HSE06+D3(BJ) predicts that triclinic C18H15ClF3NO [P1] has a computed band-gap energy of 4.58 eV.

r²SCAN predicts that tetragonal Cu4 Se2 Te1 Tl1 [P4/mmm] has a net spin moment of 0.00 μB per atom.